Computed values

## scandium monosilicide (Pnma)
DFT (r2SCAN) results
cell volume V: 144.5 Å³
number of formula units Z: 4
volume per atom: 18.06 Å³

## TiAu$_2$Te$_3$ (C2/m)
r²SCAN+rVV10 results
cell volume V (24 atoms): 612.5 Å³
volume per atom: 25.52 Å³

## URbCs$_2$Se$_4$ (P2/m)
r²SCAN+rVV10 results
cell volume V: 293.7 Å³
number of formula units Z: 1
volume per atom: 36.71 Å³

## HfCoNiSi3 (R3m)
PET-OMat-S (machine-learned potential) results
cell volume V (hexagonal axes): 262.8 Å³
number of formula units Z: 3

## PbBa$_2$S$_3$ (P$\bar{3}$m1)
DFT (r2SCAN) results
cell volume V (6 atoms): 185.3 Å³

## Cu$_2$MgN$_2$ (P$\bar{3}$m1)
DFT-PBE results
cell volume V (5 atoms): 53.29 Å³

## V$_2$TiSiC$_4$ (Pmm2)
AM05 results
cell volume V: 91.53 Å³
number of formula units Z: 1
volume per atom: 11.44 Å³

## SrScAg2Ga2 (P-3m1)
hybrid DFT (HSE06) results
cell volume V: 134.9 Å³
number of formula units Z: 1